DFT (r2SCAN) gives Sr2Pd3O8 (R-3m) a Cv (T = 50 K) of 34 J/(mol K), a Cv (T = 100 K) of 91 J/(mol K), a Cv (T = 200 K) of 190 J/(mol K), a Cv (T = 298 K) of 246 J/(mol K), a Cv (T = 600 K) of 300 J/(mol K) and a Cv (T = 1000 K) of 316 J/(mol K). DFT (r2SCAN) predicts that ilmenite-type ZnGeO3 (R-3) has a Cv (T = 50 K) of 11.0 J/(mol K), a Cv (T = 100 K) of 33.5 J/(mol K), a Cv (T = 200 K) of 70.0 J/(mol K), a Cv (T = 298 K) of 91.5 J/(mol K), a Cv (T = 600 K) of 114.5 J/(mol K) and a Cv (T = 1000 K) of 121.0 J/(mol K). DFT (r2SCAN) predicts that BaRhGe3 (I4mm) has a Cv (T = 50 K) of 46.5 J/(mol K), a Cv (T = 100 K) of 91.5 J/(mol K), a Cv (T = 200 K) of 114.5 J/(mol K), a Cv (T = 298 K) of 120.0 J/(mol K), a Cv (T = 600 K) of 123.5 J/(mol K) and a Cv (T = 1000 K) of 124.5 J/(mol K). r2SCAN+rVV10 predicts that SrCa2P2 (P-3m1) has a Cv (T = 50 K) of 32.0 J/(mol K), a Cv (T = 100 K) of 74.5 J/(mol K), a Cv (T = 200 K) of 107.0 J/(mol K), a Cv (T = 298 K) of 116.0 J/(mol K), a Cv (T = 600 K) of 122.5 J/(mol K) and a Cv (T = 1000 K) of 124.0 J/(mol K). DFT (r2SCAN) predicts that Ba2RhOF6 (Cc) has a Cv (T = 50 K) of 54 J/(mol K), a Cv (T = 100 K) of 120 J/(mol K), a Cv (T = 200 K) of 187 J/(mol K), a Cv (T = 298 K) of 215 J/(mol K), a Cv (T = 600 K) of 239 J/(mol K) and a Cv (T = 1000 K) of 246 J/(mol K). r2SCAN+U gives CoCrV4O12 (P1) a Cv (T = 50 K) of 52 J/(mol K), a Cv (T = 100 K) of 140 J/(mol K), a Cv (T = 200 K) of 261 J/(mol K), a Cv (T = 298 K) of 328 J/(mol K), a Cv (T = 600 K) of 407 J/(mol K) and a Cv (T = 1000 K) of 432 J/(mol K). DFT (r2SCAN) predicts that PtSiS (Pca2_1) has a Cv (T = 50 K) of 10.5 J/(mol K), a Cv (T = 100 K) of 28.8 J/(mol K), a Cv (T = 200 K) of 53.4 J/(mol K), a Cv (T = 298 K) of 63.6 J/(mol K), a Cv (T = 600 K) of 71.7 J/(mol K) and a Cv (T = 1000 K) of 73.8 J/(mol K). DFT (r2SCAN) predicts that B-Nb2O5 has a Cv (T = 50 K) of 14.0 J/(mol K), a Cv (T = 100 K) of 49.0 J/(mol K), a Cv (T = 200 K) of 102.2 J/(mol K), a Cv (T = 298 K) of 130.2 J/(mol K), a Cv (T = 600 K) of 160.3 J/(mol K) and a Cv (T = 1000 K) of 168.7 J/(mol K). As measured, Nb2O5 (phase not stated) has a heat capacity of 132.1 J/(mol K) (298 K).